- Hf3ZrO (Cm): derived from our DFT code (r²SCAN) and from the RPA on formation and cohesion (on r²SCAN's orbitals) absolute difference between the RPA and DFT formation energies 0.032 eV per atom
- F<sub>10</sub>NiSc<sub>2</sub> (C2/m): derived from VASP (r²SCAN) and from the RPA on formation and cohesion (on r²SCAN's orbitals) absolute difference between the RPA and DFT formation energies 0.19 eV per atom